DFT results

crystal, symmetry, functional, remark, result
orthorhombic Pd3Ge2, Cmcm, r²SCAN, -, volume of the unit cell (Z = 4) 316.4 Å³; volume per atom 15.82 Å³
monoclinic arsenic(II) sulfide, C2/m, HSE06+D3(BJ), -, volume of the unit cell 179.7 Å³; number of formula units Z 4
hexagonal PbZnOTe, P63mc, PBEsol, -, volume of the unit cell (8 atoms) 181.1 Å³; volume per atom 22.63 Å³
tetragonal Ba2Pd4Zn3In, P-4m2, r²SCAN, -, volume of the unit cell 218.5 Å³; number of formula units Z 1; volume per atom 21.85 Å³
Li3NbO4, Pmn21, PBE, -, cell volume V 185.4 Å³; number of formula units Z 2
trigonal SrIrPdO6, P312, N12, -, unit cell volume 124.4 Å³; number of atoms in the cell 9; volume per atom 13.82 Å³
potassium red bronze (KMo3O9), -, PBEsol, -, cell volume 720.7 Å³; number of formula units Z 4
tetragonal LaZnSbO, P4/nmm, r²SCAN, -, conventional cell volume 171.7 Å³; number of formula units Z 2
orthorhombic Sr4AuHg3, Pmm2, PBEsol, doubtful: it relaxed to a cell whose proportions differ from the given one's by over 8%, unit-cell volume 249.8 Å³; number of formula units Z 1
Ge3S4Te2, P3m1, rev-vdW-DF2, -, unit-cell volume (9 atoms) 200.2 Å³
PbY5Te4, Immm, r2SCAN+rVV10, -, cell volume 587.4 Å³; number of formula units Z 2
tetragonal AgGa2AsTe2, I-4m2, LDA, -, volume of the conventional unit cell 318.3 Å³; number of atoms in the cell 12; volume per atom 26.53 Å³
SrHg5Bi4, P-3m1, PBEsol, -, volume of the unit cell (Z = 1) 303.7 Å³
tetragonal ScPt5Sb, P4/mmm, PET-OMat-S (machine-learned potential), -, unit-cell volume 123.7 Å³; number of formula units Z 1; volume per atom 17.67 Å³
orthorhombic AgNiCu2Al4, Pmmm, PET-OMat-S (machine-learned potential), -, volume of the conventional unit cell (8 atoms) 110.1 Å³
rhombohedral HfZr3S6Se2, R-3m, r²SCAN, -, cell volume (hexagonal axes) 875.1 Å³; number of atoms in the cell 36